Simulation summary

crystal & space group & system & method & remark & result \\
\hline
hexagonal GeSb$_2$Te$_4$ & - & - & r²SCAN+rVV10 & - & thermal pressure coefficient along the a axis at 300 K 2.7 MPa/K; thermal pressure slope ∂P$_{th}$/∂T along b at 300 K 2.7 MPa/K; c-axis thermal pressure coefficient at 300 K 1.6 MPa/K \\
ThOs4As12 & Im-3 & electrons & HSE06 + spin-orbit coupling & - & S at carrier concentration 1e+18 cm⁻³ and T = 300 K -637 uV/K; S at carrier concentration 1e+19 cm⁻³ and T = 300 K -440 uV/K; S at carrier concentration 1e+20 cm⁻³ and T = 300 K -246 uV/K; S at carrier concentration 1e+21 cm⁻³ and T = 300 K -86 uV/K \\
PtMnZr$_2$ & P4/mmm & - & r²SCAN & - & reflectance at 450 nm 45 %; reflectance at 550 nm 53 %; reflectance at 633 nm 62 %; reflectance at 650 nm 64 % \\
VSe$_5$ & Cmcm & magnetic ordering: ferromagnetic & r²SCAN+D3(BJ) & - & volume 23.7 Å³ per atom \\
ordered GaI$_{0.8}$Br$_{0.2}$ & I4 & - & r²SCAN+rVV10 & - & volume 33.5 Å³ per atom \\
Cs$_3$PuO$_4$(OH)$_2$·H$_2$O & P2$_1$/c & - & r²SCAN & - & electron density-of-states effective mass 16 m0; N$_C$ (300 K) 1.7e+21 per cm³; energy of the next same-spin conduction band above the lowest conduction band 0.00 eV; separation between E$_c$↑ and E$_c$↓ 0.07 eV; density of states effective mass of holes 27 m0; 300 K effective density of valence-band states N$_V$ 3.6e+21 per cm³ \\
In$_2$Cu$_3$ & P$\bar{3}$m1 & - & GGA-PBEsol & - & electronic density of states near the Fermi level (within about 0.2 eV) 0.239 states/eV per atom; Drude ħω_p (rms average over x, y and z) 6.888 eV; in-plane Drude plasma frequency 7.160 eV; Drude plasma energy ħω_p along the c axis 6.309 eV; direction-averaged resistivity scaling figure of merit (ρ$_{0λ}$) 11.65 10⁻¹⁶ Ω m²; ρ$_{0λ}$ within the basal plane 10.78 10⁻¹⁶ Ω m² \\
Rh$_{12}$Sr$_2$P$_7$ & P$\bar{3}$ & - & r²SCAN & - & imaginary part of the interband dielectric function at 0.5 eV 48; imaginary part of the interband dielectric function at 0.75 eV 33; imaginary part of the interband dielectric function at 1 eV 32; imaginary part of the interband dielectric function at 1.25 eV 28; imaginary part of the interband dielectric function at 1.5 eV 27; imaginary part of the interband dielectric function at 2 eV 22 \\
Ga$_2$AuIrCa & P4/nmm & - & r²SCAN & - & N(E$_F$) with SOC 0.44 per eV per atom \\
RbK2H3 & P-3m1 & - & r²SCAN & - & distance to the convex hull 4 meV atom⁻¹; E$_{coh}$ per atom 1.85 eV atom⁻¹; crystal density 1.92 g/cc \\
V5C2 & C2/m & (11-1) surface & r²SCAN & - & surface energy σ 3.03 J/m^2 \\
ZnCu$_2$La$_2$ & C2/c & - & r²SCAN & - & reflectance at 450 nm 56 %; reflectance at 550 nm 66 %; reflectance at 633 nm 67 %; reflectance at 650 nm 68 % \\
Zr6Co5Cu & Immm & - & r²SCAN & - & 4d-projected electron count per Zr site in the occupied bands 3.2; occupied Zr 4d band centre relative to E$_F$ -2.34 eV; 3d-projected electron count per Co site in the occupied bands 7.7; occupied Co 3d band centre relative to E$_F$ -2.46 eV; 3d-projected electron count per Cu site in the occupied bands 9.6; occupied Cu 3d band centre relative to E$_F$ -3.48 eV \\
Zn$_3$NaF$_7$ & C2/c & - & r²SCAN & - & minimum zinc–fluorine bond distance d$_{min}$ 1.88 Å; minimum sodium–fluorine bond distance d$_{min}$ 2.38 Å \\
brownmillerite AlMnSr$_2$O$_5$ & - & - & r²SCAN+U & - & elastic constant C$_{44}$ 69.1 GPa; elastic constant C$_{55}$ 70.6 GPa; elastic constant C$_{66}$ 73.5 GPa \\
Ba2BiSbO6 & C2/m & - & r²SCAN & - & crystal density 7.40 g/cc; decomposition energy (negative if stable) -42 meV atom⁻¹; E$_{coh}$ per atom 4.81 eV atom⁻¹ \\
Cd$_2$P$_3$Cl & C2/c & - & r²SCAN & - & G 25.4 GPa; elastic modulus (E) 64.9 GPa; Poisson ratio 0.28; crystal density 4.32 g/cc; bulk modulus (K) 48.1 GPa; universal anisotropy factor A$_U$ 0.45 \\
PaNiKO$_4$ & Imma & - & r²SCAN+U & - & minimum nickel–oxygen bond distance d$_{min}$ 2.09 Å; minimum protactinium–oxygen bond distance d$_{min}$ 2.09 Å; minimum potassium–oxygen bond distance d$_{min}$ 2.40 Å \\
Sc$_2$CaTe$_4$ & C2/m & temperature: 300 & r²SCAN+rVV10 & - & largest principal value of the r2SCAN BTE lattice thermal conductivity tensor at 300 K 5.10 W m⁻¹ K⁻¹; mean κ$_{lat}$ at 300 K with no phonon–isotope scattering (r2SCAN phonon BTE) 3.80 W m⁻¹ K⁻¹; Γ$_{4ph}$/Γ$_{total}$ of heat-carrying phonons at 300 K (r2SCAN, BTE) 6.2 %; MFP below which phonons contribute 50% of κ$_{lat}$ at 300 K (r²SCAN, BTE) 41.1 nm; lattice thermal conductivity κ$_a$ at 300 K from r2SCAN BTE calculations 2.30 W m⁻¹ K⁻¹; κ$_L$ along b at 300 K (r2SCAN, phonon BTE) 5.10 W m⁻¹ K⁻¹ \\
TaZrN & P4/nmm & - & r²SCAN & - & crystal density 11.15 g/cc; decomposition energy (negative if stable) 13 meV atom⁻¹; E$_{coh}$ per atom 7.41 eV atom⁻¹; density of states at the Fermi energy 0.58 per eV per atom \\
Au$_3$LaSr & Cmcm & - & r²SCAN & - & C$_{abs}$/V of a small sphere in water (400–700 nm) 27 μm²/μm³; C$_{abs}$/V of a small sphere in water (700–1350 nm) 6.7 μm²/μm³ \\
Rb3CuO2 & P21/c & holes & HSE06 + spin-orbit coupling & The holes are so heavy that they may hop rather than move in bands, which the calculation assumes & S at carrier concentration 1e+18 cm⁻³ and T = 900 K 865 uV/K; S at carrier concentration 1e+19 cm⁻³ and T = 900 K 667 uV/K; S at carrier concentration 1e+20 cm⁻³ and T = 900 K 469 uV/K; S at carrier concentration 1e+21 cm⁻³ and T = 900 K 270 uV/K \\
SrAs$_2$O$_6$ & P$\bar{3}$1m & - & r²SCAN & - & linear pressure coefficient of E$_g$ 63.3 meV/GPa; theoretical volumetric deformation potential of the energy gap -7.42 eV; theoretical change in the smallest direct energy gap per unit volumetric strain -8.07 eV; bulk modulus (K) 117 GPa \\
ordered In$_{0.75}$Ga$_{0.25}$Sb & P$\bar{4}$3m & T = 300 K & r²SCAN+rVV10 & - & frequency at 50% cumulative lattice thermal conductivity 32 cm-1; frequency at 90% cumulative lattice thermal conductivity 70 cm-1 \\
Mo$_3$VTa & Cmcm & - & r²SCAN & - & N(E$_F$) with SOC 0.53 per eV per atom \\
Nb$_3$HfN$_4$ & Pmm2 & - & LDA & - & electronic density of states near the Fermi level (within about 0.2 eV) 0.374 states/eV per atom \\
MgZn4S3Se2 & Imm2 & - & GGA-PBEsol & - & Debye temperature from elastic wave velocities 305.9 K \\
Ho2(CO3)(OH)4 & P21/c & - & r²SCAN+rVV10 & - & minimum hydrogen–oxygen bond distance d$_{min}$ 0.96 Å; minimum carbon–oxygen bond distance d$_{min}$ 1.27 Å; minimum holmium–oxygen bond distance d$_{min}$ 2.21 Å \\
LiBeP & P4/nmm & - & HSE06 + spin-orbit coupling & - & ratio of electrical conductivity to relaxation time at 900 K without doping 0.00017 ×10¹⁸ per Ω m s \\
Pd$_4$Hf$_3$Ge$_2$As$_2$ & Immm & - & r²SCAN & - & crystal density 11.16 g/cc; E$_{coh}$ per atom 5.16 eV atom⁻¹; density of states at the Fermi energy 0.442 per eV per atom \\
MoNb$_2$Ta & Immm & same cell size and shape as HfNb$_2$Mo & GGA-PBEsol & - & electronic density of states near the Fermi level (within about 0.2 eV) 0.995 states/eV per atom; average v$_F$ 4.629 10⁵ m/s; Drude ħω_p (rms average over x, y and z) 6.611 eV; direction-averaged resistivity scaling figure of merit (ρ$_{0λ}$) 6.682 10⁻¹⁶ Ω m² \\
CuPdSc & I4mm & - & r²SCAN & - & ρλ along the worst axis 11.9 ×10⁻¹⁶ Ω m² \\